Simulation summary

We ran RPBE on CsOs2O6 in #227 and found that its cell volume is 1101 Å³, its number of atoms in the cell is 72 and its volume per atom is 15.29 Å³.
We ran DFT (PBEsol) on K2InAl in I-4m2 and found that its cell volume is 229.3 Å³ and its number of formula units Z is 2.